Be₂AlPN₄ (I4̄2m)
functional: AFQMC on the volume (with the RPA's size correction)
V_AFQMC: 8.42 Å³ per atom
relative change in cell volume on going from DFT to auxiliary-field QMC: 0.6 %
B_0 (AFQMC): 232 GPa